Simulation summary

## Al6 C3 N2 (R-3m, #166), conduction electrons
r2SCAN+SOC results
remark: The undoped crystal's own electrons and holes change the coefficient by 10 μV/K or more up to 10²⁰ per cm³ at 300 K, up to 10²⁰ at 600 K and up to 10²⁰ at 900 K, and the second set's often at heavier doping and lower temperature too. Those values hang on the gap, and on giving electrons and holes the same relaxation time. r2SCAN can close a real gap. HSE06 gives these bands a gap of 0.40 eV
max. power factor/τ (Seebeck magnitude ≥ 100 μV/K, T = 300 K): 10 ×10¹⁰ W/(m K² s)

## Ge1 Na2 O4 Zn1 (Pc, #7), conduction electrons
r2SCAN+SOC results
largest ratio of power factor to scattering time at room temperature: 2.6 ×10¹⁰ W/(m K² s)
largest ratio of power factor to scattering time at 600 K: 7.1 ×10¹⁰ W/(m K² s)
largest ratio of power factor to scattering time at 900 K: 13 ×10¹⁰ W/(m K² s)

## cubic perovskite SrTiO3, hole transport
r2SCAN+SOC results
largest ratio of power factor to scattering time at room temperature: 32 ×10¹⁰ W/(m K² s)
largest ratio of power factor to scattering time at 600 K: 67 ×10¹⁰ W/(m K² s)
largest ratio of power factor to scattering time at 900 K: 92 ×10¹⁰ W/(m K² s)

## SrCaTeSe (R3m), electrons
HSE06+SOC results
largest ratio of power factor to scattering time at room temperature: 10 ×10¹⁰ W/(m K² s)
largest ratio of power factor to scattering time at 600 K: 28 ×10¹⁰ W/(m K² s)
largest ratio of power factor to scattering time at 900 K: 50 ×10¹⁰ W/(m K² s)

## Ba1 O1 Te1 Zn1 (P6_3mc, #186), conduction electrons
r2SCAN+SOC results
largest ratio of power factor to scattering time at room temperature: 16 ×10¹⁰ W/(m K² s)
largest ratio of power factor to scattering time at 600 K: 46 ×10¹⁰ W/(m K² s)
largest ratio of power factor to scattering time at 900 K: 82 ×10¹⁰ W/(m K² s)

## AgSbTeO6 (P-31c), electrons
r2SCAN+SOC results
remark: The undoped crystal's own electrons and holes change the coefficient by 10 μV/K or more up to 10¹⁸ per cm³ at 600 K and up to 10¹⁹ at 900 K, and the second set's often at heavier doping and lower temperature too. Those values hang on the gap, and on giving electrons and holes the same relaxation time. r2SCAN usually makes a gap too narrow. HSE06 gives these bands a gap of 1.85 eV
largest ratio of power factor to scattering time at room temperature: 2.5 ×10¹⁰ W/(m K² s)
largest ratio of power factor to scattering time at 600 K: 6.9 ×10¹⁰ W/(m K² s)
largest ratio of power factor to scattering time at 900 K: 12 ×10¹⁰ W/(m K² s)

## KYS2 (R-3m), electrons
HSE06+SOC results
largest ratio of power factor to scattering time at room temperature: 12 ×10¹⁰ W/(m K² s)
largest ratio of power factor to scattering time at 600 K: 34 ×10¹⁰ W/(m K² s)
largest ratio of power factor to scattering time at 900 K: 62 ×10¹⁰ W/(m K² s)

## As2 O1 Sr4 (I4/mmm, #139), hole transport
r2SCAN+SOC results
largest ratio of power factor to scattering time at room temperature: 8.2 ×10¹⁰ W/(m K² s)
largest ratio of power factor to scattering time at 600 K: 19 ×10¹⁰ W/(m K² s)
largest ratio of power factor to scattering time at 900 K: 33 ×10¹⁰ W/(m K² s)

## orthorhombic MoO3, conduction electrons
r2SCAN+SOC results
largest ratio of power factor to scattering time at room temperature: 14 ×10¹⁰ W/(m K² s)
largest ratio of power factor to scattering time at 600 K: 32 ×10¹⁰ W/(m K² s)
largest ratio of power factor to scattering time at 900 K: 50 ×10¹⁰ W/(m K² s)

## Ca1 In2 P2 (R-3m, #166), hole transport
HSE06+SOC results
largest ratio of power factor to scattering time at room temperature: 4.0 ×10¹⁰ W/(m K² s)
largest ratio of power factor to scattering time at 600 K: 10 ×10¹⁰ W/(m K² s)
largest ratio of power factor to scattering time at 900 K: 17 ×10¹⁰ W/(m K² s)

## tetragonal AgTaO3, conduction electrons
r2SCAN+SOC results
largest ratio of power factor to scattering time at room temperature: 22 ×10¹⁰ W/(m K² s)
largest ratio of power factor to scattering time at 600 K: 58 ×10¹⁰ W/(m K² s)
largest ratio of power factor to scattering time at 900 K: 93 ×10¹⁰ W/(m K² s)

## C16H14CdN6S4 (P-1, #2), hole transport
r2SCAN+SOC results
remark: The holes are so heavy that they may hop rather than move in bands, which the calculation assumes
largest ratio of power factor to scattering time at room temperature: 3.9 ×10¹⁰ W/(m K² s)
largest ratio of power factor to scattering time at 600 K: 5.1 ×10¹⁰ W/(m K² s)
largest ratio of power factor to scattering time at 900 K: 4.9 ×10¹⁰ W/(m K² s)

## LaInS3 (Pnma), holes
HSE06+SOC results
largest ratio of power factor to scattering time at room temperature: 16 ×10¹⁰ W/(m K² s)
largest ratio of power factor to scattering time at 600 K: 31 ×10¹⁰ W/(m K² s)
largest ratio of power factor to scattering time at 900 K: 38 ×10¹⁰ W/(m K² s)

## baddeleyite-type TaON, conduction electrons
r2SCAN+SOC results
max. power factor/τ (Seebeck magnitude ≥ 100 μV/K, T = 300 K): 3.8 ×10¹⁰ W/(m K² s)

## Cu2BeSnSe4 (I-4), holes
HSE06+SOC results
max. power factor/τ (Seebeck magnitude ≥ 100 μV/K, T = 300 K): 9.1 ×10¹⁰ W/(m K² s)

## Ag1 Ge1 Nb1 O5 (C2/c, #15), conduction electrons
HSE06+SOC results
largest ratio of power factor to scattering time at room temperature: 10 ×10¹⁰ W/(m K² s)
largest ratio of power factor to scattering time at 600 K: 28 ×10¹⁰ W/(m K² s)
largest ratio of power factor to scattering time at 900 K: 44 ×10¹⁰ W/(m K² s)

## AgAuO2 (P21/c), electrons
HSE06+SOC results
largest ratio of power factor to scattering time at room temperature: 12 ×10¹⁰ W/(m K² s)
largest ratio of power factor to scattering time at 600 K: 30 ×10¹⁰ W/(m K² s)
largest ratio of power factor to scattering time at 900 K: 47 ×10¹⁰ W/(m K² s)

## Mg1 Mo3 S4 (P-1, #2), hole transport
HSE06+SOC results
largest ratio of power factor to scattering time at room temperature: 12 ×10¹⁰ W/(m K² s)
largest ratio of power factor to scattering time at 600 K: 19 ×10¹⁰ W/(m K² s)
largest ratio of power factor to scattering time at 900 K: 23 ×10¹⁰ W/(m K² s)

## ordered Mg0.75Hg0.25Se (Pmn2_1, #31), hole transport
HSE06+SOC results
largest ratio of power factor to scattering time at room temperature: 7.6 ×10¹⁰ W/(m K² s)
largest ratio of power factor to scattering time at 600 K: 18 ×10¹⁰ W/(m K² s)
largest ratio of power factor to scattering time at 900 K: 28 ×10¹⁰ W/(m K² s)

## CaWO4 (I41/a), electrons
HSE06+SOC results
largest ratio of power factor to scattering time at room temperature: 7.8 ×10¹⁰ W/(m K² s)
largest ratio of power factor to scattering time at 600 K: 16 ×10¹⁰ W/(m K² s)
largest ratio of power factor to scattering time at 900 K: 18 ×10¹⁰ W/(m K² s)

## As2 Sr1 Zn2 (P-3m1, #164), conduction electrons
HSE06+SOC results
max. power factor/τ (Seebeck magnitude ≥ 100 μV/K, T = 300 K): 8.1 ×10¹⁰ W/(m K² s)
max. power factor/τ (Seebeck magnitude ≥ 100 μV/K, T = 600 K): 41 ×10¹⁰ W/(m K² s)

## Ag2 B2 S3 Se1 (C2, #5), conduction electrons
HSE06+SOC results
largest ratio of power factor to scattering time at room temperature: 4.1 ×10¹⁰ W/(m K² s)
largest ratio of power factor to scattering time at 600 K: 15 ×10¹⁰ W/(m K² s)
largest ratio of power factor to scattering time at 900 K: 30 ×10¹⁰ W/(m K² s)

## barium tetragermanate-type BaSi4O9 (P321, #150), conduction electrons
r2SCAN+SOC results
max. power factor/τ (Seebeck magnitude ≥ 100 μV/K, T = 300 K): 3.7 ×10¹⁰ W/(m K² s)
max. power factor/τ (Seebeck magnitude ≥ 100 μV/K, T = 600 K): 12 ×10¹⁰ W/(m K² s)

## HoPtBi (F-43m), electrons
r2SCAN+SOC results
remark: The undoped crystal's own electrons and holes change the coefficient by 10 μV/K or more up to 10¹⁹ per cm³ at 300 K, up to 10²⁰ at 600 K and up to 10²⁰ at 900 K, and the second set's often at heavier doping and lower temperature too. Those values hang on the overlap, and on giving electrons and holes the same relaxation time. In the DFT code and without spin-orbit coupling, HSE06 gives these bands no gap
largest ratio of power factor to scattering time at room temperature: 7.8 ×10¹⁰ W/(m K² s)
largest ratio of power factor to scattering time at 600 K: 30 ×10¹⁰ W/(m K² s)
largest ratio of power factor to scattering time at 900 K: 65 ×10¹⁰ W/(m K² s)

## Al1 H6 Pr1 (R-3m, #166), conduction electrons
HSE06 hybrid DFT results
largest ratio of power factor to scattering time at room temperature: 14 ×10¹⁰ W/(m K² s)
largest ratio of power factor to scattering time at 600 K: 45 ×10¹⁰ W/(m K² s)
largest ratio of power factor to scattering time at 900 K: 89 ×10¹⁰ W/(m K² s)

## O2 Sr1 (I4/mmm, #139), hole transport
r2SCAN+SOC results
largest ratio of power factor to scattering time at room temperature: 20 ×10¹⁰ W/(m K² s)
largest ratio of power factor to scattering time at 600 K: 50 ×10¹⁰ W/(m K² s)
largest ratio of power factor to scattering time at 900 K: 76 ×10¹⁰ W/(m K² s)

## B10 H10 Li2 (P6_422, #181), conduction electrons
HSE06+SOC results
largest ratio of power factor to scattering time at room temperature: 5.5 ×10¹⁰ W/(m K² s)
largest ratio of power factor to scattering time at 600 K: 5.8 ×10¹⁰ W/(m K² s)
largest ratio of power factor to scattering time at 900 K: 5.5 ×10¹⁰ W/(m K² s)

## Bi1 Ca1 La1 O6 Sr1 (Pc, #7), conduction electrons
HSE06+SOC results
max. power factor/τ (Seebeck magnitude ≥ 100 μV/K, T = 300 K): 4.4 ×10¹⁰ W/(m K² s)

## half-Heusler MgCuBi, conduction electrons
HSE06+SOC results
largest ratio of power factor to scattering time at room temperature: 0.47 ×10¹⁰ W/(m K² s)
largest ratio of power factor to scattering time at 600 K: 1.9 ×10¹⁰ W/(m K² s)
largest ratio of power factor to scattering time at 900 K: 4.4 ×10¹⁰ W/(m K² s)

## Cd1 Hg4 Se4 Te1 (I-4m2, #119), hole transport
r2SCAN+SOC results
remark: The undoped crystal's own electrons and holes change the coefficient by 10 μV/K or more up to 10¹⁹ per cm³ at 300 K, up to 10²⁰ at 600 K and up to 10²⁰ at 900 K, and the second set's often at heavier doping and lower temperature too. Those values, of which some even have their sign reversed, hang on the gap, and on giving electrons and holes the same relaxation time. r2SCAN can close a real gap
largest ratio of power factor to scattering time at room temperature: 4.3 ×10¹⁰ W/(m K² s)
largest ratio of power factor to scattering time at 600 K: 14 ×10¹⁰ W/(m K² s)
largest ratio of power factor to scattering time at 900 K: 28 ×10¹⁰ W/(m K² s)

## Cu2 Hg1 S2 Se2 Si1 (Fmm2, #42), conduction electrons
r2SCAN+SOC results
remark: The undoped crystal's own electrons and holes change the coefficient by 10 μV/K or more up to 10¹⁸ per cm³ at 600 K and up to 10¹⁹ at 900 K, and the second set's often at heavier doping and lower temperature too. Those values hang on the gap, and on giving electrons and holes the same relaxation time. r2SCAN usually makes a gap too narrow. HSE06 gives these bands a gap of 1.30 eV
largest ratio of power factor to scattering time at room temperature: 5.1 ×10¹⁰ W/(m K² s)
largest ratio of power factor to scattering time at 600 K: 16 ×10¹⁰ W/(m K² s)
largest ratio of power factor to scattering time at 900 K: 30 ×10¹⁰ W/(m K² s)

## CuAu-I In0.5Al0.5As, hole transport
HSE06+SOC results
max. power factor/τ (Seebeck magnitude ≥ 100 μV/K, T = 300 K): 6.3 ×10¹⁰ W/(m K² s)
max. power factor/τ (Seebeck magnitude ≥ 100 μV/K, T = 600 K): 26 ×10¹⁰ W/(m K² s)